At the DFT-r2SCAN level, Sc2NiRh3 in R-3m shows a field gradient Vzz (Sc) of -0.41 ×10²¹ V/m², a field gradient's asymmetry (Sc) of 0.00, a quadrupole coupling size (Sc) of 2.17 MHz, a highest NQR line (Sc) of 0.464 MHz, a field gradient Vzz (Ni) of -0.92 ×10²¹ V/m² and a field gradient's asymmetry (Ni) of 0.00.
According to DFT-r2SCAN, V2Ni5Pt5 in C2/m has a field gradient Vzz (V) of 1.52 ×10²¹ V/m², a field gradient's asymmetry (V) of 0.82, a quadrupole coupling size (V) of 1.91 MHz and a highest NQR line (V) of 0.379 MHz.
According to r2SCAN+rVV10, Pb3SnTe4 in Pm-3m, no. 221 has a field gradient Vzz (Pb) of 0.23 ×10²¹ V/m², a field gradient's asymmetry (Pb) of 0.00 and a field gradient Vzz (Sn) of 0.00 ×10²¹ V/m².
At the DFT-r2SCAN level, Sc5Ru4Ga in P4/mmm, no. 123 shows a field gradient Vzz (Ga) of -2.71 ×10²¹ V/m², a field gradient's asymmetry (Ga) of 0.00, a quadrupole coupling size (Ga) of 11.2 MHz and a highest NQR line (Ga) of 5.60 MHz.
According to DFT-r2SCAN, Gd(OH)S in P21/m, no. 11 has a field gradient Vzz (Gd) of 6.27 ×10²¹ V/m², a field gradient's asymmetry (Gd) of 0.62, a quadrupole coupling size (Gd) of 193 MHz, a highest NQR line (Gd) of 102 MHz, a field gradient Vzz (O) of 11.2 ×10²¹ V/m² and a field gradient's asymmetry (O) of 0.02.
According to r2SCAN+U, NiCrAsO6 in P42nm, no. 102 has a field gradient Vzz (Ni) of 0.76 ×10²¹ V/m², a field gradient's asymmetry (Ni) of 0.04, a quadrupole coupling size (Ni) of 2.97 MHz, a highest NQR line (Ni) of 1.49 MHz, a field gradient Vzz (Cr) of -6.91 ×10²¹ V/m² and a field gradient's asymmetry (Cr) of 0.11.
According to DFT-r2SCAN, Sc3Co2Si7 in Cmmm, no. 65 has a field gradient Vzz (Co) of -0.48 ×10²¹ V/m², a field gradient's asymmetry (Co) of 0.70, a quadrupole coupling size (Co) of 4.83 MHz and a highest NQR line (Co) of 0.980 MHz.
According to DFT-r2SCAN, ScCo5Ga7 in Imm2, no. 44 has a field gradient Vzz (Sc) of -0.67 ×10²¹ V/m², a field gradient's asymmetry (Sc) of 0.21, a quadrupole coupling size (Sc) of 3.56 MHz and a highest NQR line (Sc) of 0.760 MHz.
At the r2SCAN+rVV10 level, TiSiTe in P4/nmm shows a field gradient Vzz (Te) of -4.08 ×10²¹ V/m² and a field gradient's asymmetry (Te) of 0.00.
At the DFT-r2SCAN level, HgV2O6 in Pbca, no. 61 shows a field gradient Vzz (V) of 3.71 ×10²¹ V/m², a field gradient's asymmetry (V) of 0.11, a quadrupole coupling size (V) of 4.67 MHz and a highest NQR line (V) of 0.999 MHz.
According to r2SCAN+rVV10, RbTiSeS2 in P-1 has a field gradient Vzz (Rb) of 3.52 ×10²¹ V/m², a field gradient's asymmetry (Rb) of 0.17, a quadrupole coupling size (Rb) of 11.4 MHz, a highest NQR line (Rb) of 5.71 MHz, a field gradient Vzz (Ti) of 3.08 ×10²¹ V/m² and a field gradient's asymmetry (Ti) of 0.61.
According to DFT-r2SCAN, ScPd6Cu in P4/mmm, no. 123 has a field gradient Vzz (Sc) of -0.44 ×10²¹ V/m², a field gradient's asymmetry (Sc) of 0.00, a quadrupole coupling size (Sc) of 2.34 MHz, a highest NQR line (Sc) of 0.502 MHz, a field gradient Vzz (Cu) of -0.37 ×10²¹ V/m² and a field gradient's asymmetry (Cu) of 0.00.
According to DFT-r2SCAN, Sr3SeF3 in R-3, no. 148 has a field gradient Vzz (Sr) of 2.91 ×10²¹ V/m², a field gradient's asymmetry (Sr) of 0.58, a quadrupole coupling size (Sr) of 21.5 MHz, a highest NQR line (Sr) of 3.48 MHz, a field gradient Vzz (Se) of 2.96 ×10²¹ V/m² and a field gradient's asymmetry (Se) of 0.00.
At the DFT-r2SCAN level, HfTa4Nb in P-3m1, no. 164 shows a field gradient Vzz (Hf) of -1.60 ×10²¹ V/m², a field gradient's asymmetry (Hf) of 0.00, a quadrupole coupling size (Hf) of 130 MHz, a highest NQR line (Hf) of 27.9 MHz, a field gradient Vzz (Nb) of 2.84 ×10²¹ V/m² and a field gradient's asymmetry (Nb) of 0.00.
At the DFT-r2SCAN level, Ni3SnSe4 in C2, no. 5 shows a field gradient Vzz (Sn) of 0.80 ×10²¹ V/m² and a field gradient's asymmetry (Sn) of 0.72.
According to r2SCAN+U, CsNiScF6 in Imma, no. 74 has a field gradient Vzz (Cs) of -1.50 ×10²¹ V/m², a field gradient's asymmetry (Cs) of 0.82, a quadrupole coupling size (Cs) of 0.125 MHz, a highest NQR line (Cs) of 0.025 MHz, a field gradient Vzz (Ni) of -3.48 ×10²¹ V/m² and a field gradient's asymmetry (Ni) of 0.05.